First-principles data

Task: estimate the r²SCAN+rVV10 result for Dy (0001)/Co2B (110).
Answer: separation work 4.42 J/m², shortest interatomic distance across the interface 2.54 angstrom and work function difference (Dy minus Co2B) -1.42 eV

Task: estimate the r²SCAN+rVV10 result for CrCl3 (0001)/MnPS3 (001).
Answer: separation work 0.245 J/m², shortest interatomic distance across the interface 3.70 angstrom and interfacial dipole energy -0.0204 eV

Task: estimate the r²SCAN+rVV10 result for Pnma GeS(100) on R-3 YI3(0001).
Answer: separation work 0.24 J/m², shortest interatomic distance across the interface 3.74 angstrom and interfacial dipole energy 0.10 eV

Q: What does r²SCAN+rVV10 give for PrMg2 (100)/Ir (100)?
A: The separation work is 4.30 J/m², the shortest interatomic distance across the interface is 2.66 angstrom and the work function difference (PrMg2 minus Ir) is -2.71 eV.